| compound | space group | functional | atomic volume [Å3/atom] |
|---|---|---|---|
| Ga2Zn2Co3 | R-3m | r²SCAN | 12.9 |
| Sn2Ni4Ca3 | C2/m | r²SCAN | 20.3 |